{"compound": "CoNbTe2", "space_group": "P3m1", "method": "r²SCAN+rVV10", "average electron effective mass [m0]": 1.10}
{"compound": "C12H8AgN5Se3", "space_group": "C2", "method": "rVV10", "remark": "doubtful", "average electron effective mass [m0]": 0.64}
{"compound": "NaTaO3", "space_group": "Pm-3m", "system": "constrained to the NaUO3 lattice", "method": "DFT (PBEsol)", "remark": "doubtful", "average electron effective mass [m0]": 0.46}
{"compound": "ScSb3Se3Te3", "space_group": "Pm", "method": "BEEF-vdW", "average electron effective mass [m0]": 0.28}
{"compound": "BaSrNF", "space_group": "R3m", "method": "DFT (r2SCAN)", "average electron effective mass [m0]": 0.54}
{"compound": "Ac3MnGa2O9", "space_group": "C2/m", "method": "r²SCAN+U", "average electron effective mass [m0]": 0.81}
{"compound": "MgSn2Br6", "space_group": "C2/m", "method": "r²SCAN+rVV10", "average electron effective mass [m0]": 0.61}
{"compound": "AgYTe2", "space_group": "I-42d", "method": "hybrid DFT (HSE06)", "average electron effective mass [m0]": 0.92}
{"compound": "RbGa3P6O20", "space_group": "C2221", "method": "DFT (r2SCAN)", "average electron effective mass [m0]": 0.56}
{"compound": "Cu2HgAl2S5", "space_group": "Cm", "method": "DFT (PBEsol)", "average electron effective mass [m0]": 0.17}
{"compound": "YTlSe2", "space_group": "P63/mmc", "method": "optB88-vdW", "average electron effective mass [m0]": 0.40}
{"compound": "Mg2Pd2TeSeO12", "space_group": "C2", "method": "hybrid DFT (HSE06)", "average electron effective mass [m0]": 1.81}
{"compound": "MgI2", "space_group": "P3m1", "system": "two-dimensional crystal, 1L", "method": "rVV10", "average electron effective mass [m0]": 0.41}
{"compound": "Pa3SiN6", "space_group": "Cmc21", "method": "DFT (r2SCAN)", "average electron effective mass [m0]": 5.80}
{"compound": "V2MoO8", "space_group": "C2/m", "method": "DFT (r2SCAN)", "average electron effective mass [m0]": 0.23}
{"compound": "LiEuGaF6", "space_group": "P-31c", "method": "DFT (r2SCAN)", "average electron effective mass [m0]": 0.56}